DFT results

Within GGA-PBEsol, Al7P2As3Bi2 (R3m) is found to have a cell volume (hexagonal axes) of 1024 Å³ and a number of atoms in the cell of 42.
ThAsS (P4/nmm) was studied in r²SCAN, where its unit cell volume (6 atoms) equals 135.7 Å³ and its volume per atom equals 22.62 Å³.
HfWSe2Te2 (P2/m) was studied in GGA-PBEsol (remark: doubtful: it relaxed to a cell whose proportions differ from the given one's by over 8%), where its unit cell volume equals 143.2 Å³ and its number of formula units Z equals 1.
Mg2HgZnSeTe3 (Pm) was studied in r²SCAN, where its cell volume equals 247.7 Å³ and its number of atoms in the cell equals 8.
CoRh2O4 (Fd-3m) was studied in r²SCAN, where its unit cell volume (Z = 8) equals 615.3 Å³.
Within r²SCAN, Tl3AgBe2F8 (P-3m1) is found to have a unit cell volume (14 atoms) of 216.6 Å³.
Within r²SCAN+D3(BJ), zinc-blende ZnS (F-43m) is found to have a unit cell volume of 154.1 Å³, a number of formula units Z of 4 and a volume per atom of 19.27 Å³.
Within GGA-PBEsol, SrZn2N2 (P-3m1) is found to have a unit cell volume (Z = 1) of 65.78 Å³.
Within r²SCAN+rVV10, AgCuI2 (P-42m) is found to have a unit cell volume of 227.2 Å³, a number of atoms in the cell of 8 and a volume per atom of 28.40 Å³.
MgHgGe2P4 (I-4) was studied in PET-MAD-S 1.6+D3(BJ) (machine-learned potential), where its unit cell volume equals 351.0 Å³, its number of atoms in the cell equals 16 and its volume per atom equals 21.94 Å³.
Within GFN1-xTB (tight binding), cubic BAs is found to have a conventional cell volume of 104.5 Å³, a number of formula units Z of 4 and a volume per atom of 13.06 Å³.
Within r²SCAN, RuGe (R-3m) is found to have a unit cell volume (hexagonal axes, 12 atoms) of 192.2 Å³ and a volume per atom of 16.02 Å³.